Q: What does HSE06 hybrid DFT give for C₇H₁₄ClNO₆ (space group P1̄)?
A: The calculated VBM–CBM gap is 5.52 eV.

Q: What does HSE06 hybrid DFT give for Lu on Hf's site next to Ti on Hf's site in monoclinic HfO2 (space group P21/c)?
A: The binding energy ((Lu_Hf-Ti_Hf)²⁺ from Lu_Hf⁺ + Ti_Hf⁺, isolated defects minus complex) is 0.09 eV, the binding energy ((Lu_Hf-Ti_Hf)⁺ from Lu_Hf⁰ + Ti_Hf⁺, isolated defects minus complex) is 0.17 eV, the binding energy ((Lu_Hf-Ti_Hf)⁰ from Lu_Hf⁰ + Ti_Hf⁰, isolated defects minus complex) is 0.17 eV, the binding energy ((Lu_Hf-Ti_Hf)⁻ from Lu_Hf⁻ + Ti_Hf⁰, isolated defects minus complex) is 0.16 eV, the binding energy ((Lu_Hf-Ti_Hf)²⁻ from Lu_Hf⁻ + Ti_Hf⁻, isolated defects minus complex) is -0.16 eV and the binding energy ((Lu_Hf-Ti_Hf)³⁻ from Lu_Hf⁻ + Ti_Hf²⁻, isolated defects minus complex) is -0.38 eV.

Task: estimate the SevenNet-l3i5 (machine-learned potential) result for MnFe₃Al₂ (space group P3̄m1).
Answer: V/N 11.6 A^3/atom

Task: estimate the r²SCAN+D3(BJ) result for Sb₂O₃ (antimony trioxide) (space group P2₁/m).
Answer: lattice parameter a 6.917 angstrom, b lattice parameter 7.554 angstrom, unit-cell parameter c 6.973 angstrom, density 5.545 g/cm3, average nearest-neighbour interatomic distance 1.980 angstrom and β (conventional cell) 106.6 degrees
As measured, Sb2O3 (phase not stated) has a density of 5.5 g/cm³.

Task: estimate the r2SCAN meta-GGA result for Y3Ru4Ge13 (space group Pm-3n).
Answer: mean atoms-in-molecules (AIM) charge on Y 1.74 e, mean atoms-in-molecules (AIM) charge on Ru -0.81 e and mean atoms-in-molecules (AIM) charge on Ge -0.15 e

Q: What does HSE06 hybrid DFT give for C₁₄H₉Cl₂N (space group P1̄)?
A: The calculated direct gap Eg^dir is 3.40 eV and the calculated fundamental gap including spin–orbit effects is 3.32 eV.

Q: What does r2SCAN meta-GGA give for Sr₂NiRuZn₆ (space group R3̄m)?
A: The strontium electric field gradient (Vzz) is 1.97 ×10²¹ V/m², the asymmetry parameter η of the Sr EFG tensor is 0.00, the Sr NQCC (absolute value) is 14.5 MHz, the Sr NQR frequency ν_NQR (highest line) is 2.42 MHz, the nickel electric field gradient (Vzz) is 0.36 ×10²¹ V/m² and the asymmetry parameter η of the Ni EFG tensor is 0.00.

Q: What does HSE06 + spin-orbit coupling give for the GaAs₀.₇₅Sb₀.₂₅/In₀.₅Ga₀.₅As heterojunction on InP(001)?
A: The conduction-band offset (In₀.₅Ga₀.₅As minus GaAs₀.₇₅Sb₀.₂₅) is -0.243 eV, the valence-band offset (GaAs₀.₇₅Sb₀.₂₅ minus In₀.₅Ga₀.₅As) is 0.295 eV, the calculated band gap of GaAs₀.₇₅Sb₀.₂₅ is 0.600 eV and the calculated band gap of In₀.₅Ga₀.₅As is 0.652 eV.

Task: estimate the r2SCAN meta-GGA result for FrAlO₂ (space group Fd3̄m).
Answer: formation energy -2.70 eV atom⁻¹

Task: estimate the HSE06 hybrid DFT result for the random-alloy phase of Ba₅V₂.₅Co₂.₅O₁₄ (space group C2/m).
Answer: calculated VBM–CBM gap 1.68 eV

Task: estimate the r2SCAN meta-GGA result for Ca₃LaMnBi₅ (space group P4/nmm).
Answer: maximum local moment m_max 4.23 μB, volume magnetization μ0M 0.00 T, magnitude of the spin polarization at the Fermi level 0.00 % and energy of the lowest non-ferromagnetic order relative to the ferromagnetic state -103 meV per magnetic atom

Q: What does r2SCAN meta-GGA give for TaCr₇ (space group I4/mmm)?
A: The lowest Γ-point phonon frequency excluding acoustic modes (imaginary reported as negative) is 149.7 cm-1.

Task: estimate the r2SCAN meta-GGA result for Rh₂In₅ (space group C2/m).
Answer: hyperbolic window width 0.00 eV and mean interband ε″ (800–2500 nm) 39

Q: What does r2SCAN meta-GGA give for CsReCl₂F₆ (space group P2₁/c)?
A: The volume magnetization μ0M is 0.11 T.

Q: What does DD-RSH-CAM give for Te on Hg's site in HgCd7Te8 (space group F-43m) (remark: further charges may be stable)?
A: The PL FWHM (300 K, electron capture, initial charge +1) is 0.34 eV.

Task: estimate the PET-MAD-S 1.6 (machine-learned potential) result for RbKZnTe (space group F-43m) (remark: without LO-TO splitting).
Answer: highest Γ-point phonon frequency 102 cm-1